Calculated properties

[DFT (r2SCAN)] Zn(NO3)2·2H2O in P21/c: electronic band gap at the r2SCAN level without SOC = 3.88 eV